rhombohedral TlNdSe₂ in R3̄m, no. 166
functional: HSE06
σ_a/τ (undoped, 900 K): 0.00030 ×10¹⁸ per Ω m s
intrinsic c-axis conductivity per unit relaxation time (σ_c/τ) at T = 900 K: 0.00034 ×10¹⁸ per Ω m s